Calculated properties

Au2GaBi [Pmmn] by r2SCAN => formation energy -0.09 eV atom⁻¹